First-principles data

Na2PuBr6 in Pnnm
functional: r2SCAN+U
principal EFG component Vzz at the Na site: -0.186 ×10²¹ V/m²
EFG asymmetry parameter η at the Na site: 0.17
Na quadrupolar coupling magnitude: 0.468 MHz
max. NQR freq. (Na): 0.235 MHz

Y3Ga3AlGe2 in P-62m
functional: r2SCAN meta-GGA
principal EFG component Vzz at the Y site: 4.24 ×10²¹ V/m²
EFG asymmetry parameter η at the Y site: 0.34
principal EFG component Vzz at the Ga site: -3.93 ×10²¹ V/m²
EFG asymmetry parameter η at the Ga site: 0.03
Ga quadrupolar coupling magnitude: 16.3 MHz
max. NQR freq. (Ga): 8.14 MHz

Y2Ir2Ge in C2/c
functional: r2SCAN meta-GGA
principal EFG component Vzz at the Y site: 7.68 ×10²¹ V/m²
EFG asymmetry parameter η at the Y site: 0.99
principal EFG component Vzz at the Ge site: -4.82 ×10²¹ V/m²
EFG asymmetry parameter η at the Ge site: 0.48
Ge quadrupolar coupling magnitude: 22.9 MHz
max. NQR freq. (Ge): 3.74 MHz

Y5PdAl4 in P4/mmm
functional: r2SCAN meta-GGA
principal EFG component Vzz at the Pd site: -3.56 ×10²¹ V/m²
EFG asymmetry parameter η at the Pd site: 0.00
Pd quadrupolar coupling magnitude: 56.9 MHz
max. NQR freq. (Pd): 17.1 MHz

NaV2O5 in Pmn21
functional: r2SCAN+U
principal EFG component Vzz at the Na site: -0.67 ×10²¹ V/m²
EFG asymmetry parameter η at the Na site: 0.58
Na quadrupolar coupling magnitude: 1.69 MHz
max. NQR freq. (Na): 0.889 MHz

Cr4Ir5Zn in P4/mmm
functional: r2SCAN meta-GGA
principal EFG component Vzz at the Zn site: -1.17 ×10²¹ V/m²
EFG asymmetry parameter η at the Zn site: 0.00
Zn quadrupolar coupling magnitude: 3.44 MHz
max. NQR freq. (Zn): 1.03 MHz

Cs2SnP4O13 in P-1
functional: r2SCAN meta-GGA
principal EFG component Vzz at the Sn site: 4.99 ×10²¹ V/m²
EFG asymmetry parameter η at the Sn site: 0.39

BaCaCoF6 in P-31c
functional: r2SCAN+U
principal EFG component Vzz at the Ba site: -4.35 ×10²¹ V/m²
EFG asymmetry parameter η at the Ba site: 0.00
Ba quadrupolar coupling magnitude: 24.8 MHz
max. NQR freq. (Ba): 12.4 MHz
principal EFG component Vzz at the Ca site: 2.30 ×10²¹ V/m²
EFG asymmetry parameter η at the Ca site: 0.00

CuHP2O6 in C2/c
functional: r2SCAN+rVV10
principal EFG component Vzz at the Cu site: -6.87 ×10²¹ V/m²
EFG asymmetry parameter η at the Cu site: 0.33
Cu quadrupolar coupling magnitude: 36.6 MHz
max. NQR freq. (Cu): 18.6 MHz
principal EFG component Vzz at the H site: 0.70 ×10²¹ V/m²
EFG asymmetry parameter η at the H site: 0.32

K2AgLaBr6 in P21/c
functional: r2SCAN+rVV10
principal EFG component Vzz at the K site: -0.76 ×10²¹ V/m²
EFG asymmetry parameter η at the K site: 0.46
K quadrupolar coupling magnitude: 1.11 MHz
max. NQR freq. (K): 0.574 MHz
principal EFG component Vzz at the Ag site: 1.40 ×10²¹ V/m²
EFG asymmetry parameter η at the Ag site: 0.74

Rb2Ni3S4 in Fmmm
functional: r2SCAN meta-GGA
principal EFG component Vzz at the Rb site: -3.25 ×10²¹ V/m²
EFG asymmetry parameter η at the Rb site: 0.15
Rb quadrupolar coupling magnitude: 10.5 MHz
max. NQR freq. (Rb): 5.26 MHz
principal EFG component Vzz at the S site: -2.12 ×10²¹ V/m²
EFG asymmetry parameter η at the S site: 0.23

Cs2SnTe3O12 in R-3m
functional: r2SCAN meta-GGA
principal EFG component Vzz at the Te site: -17.4 ×10²¹ V/m²
EFG asymmetry parameter η at the Te site: 0.29

ordered RbTe0.5Se0.5 in Pnma
functional: r2SCAN+rVV10
principal EFG component Vzz at the Se site: -26.3 ×10²¹ V/m²
EFG asymmetry parameter η at the Se site: 0.64

Ti5GeSb2 in I4/mcm
functional: r2SCAN meta-GGA
principal EFG component Vzz at the Ge site: 10.5 ×10²¹ V/m²
EFG asymmetry parameter η at the Ge site: 0.00
Ge quadrupolar coupling magnitude: 49.6 MHz
max. NQR freq. (Ge): 8.26 MHz
principal EFG component Vzz at the Sb site: 13.2 ×10²¹ V/m²
EFG asymmetry parameter η at the Sb site: 0.71

HfTa3C2 in P-3m1
functional: r2SCAN meta-GGA
principal EFG component Vzz at the Hf site: -6.59 ×10²¹ V/m²
EFG asymmetry parameter η at the Hf site: 0.00
Hf quadrupolar coupling magnitude: 537 MHz
max. NQR freq. (Hf): 115 MHz
principal EFG component Vzz at the Ta site: -5.94 ×10²¹ V/m²
EFG asymmetry parameter η at the Ta site: 0.03

Na2CuSbS3 in P21/c
functional: r2SCAN meta-GGA
principal EFG component Vzz at the Cu site: 7.24 ×10²¹ V/m²
EFG asymmetry parameter η at the Cu site: 0.60
Cu quadrupolar coupling magnitude: 38.5 MHz
max. NQR freq. (Cu): 20.4 MHz
principal EFG component Vzz at the Sb site: -25.3 ×10²¹ V/m²
EFG asymmetry parameter η at the Sb site: 0.17